Ba$_4$Rh$_2$In$_3$ [C2/m]
functional: r2SCAN meta-GGA
bulk resistivity times mean free path along the axis where the product is largest: 52.0 ×10⁻¹⁶ Ω m²
current spin polarization: 13 %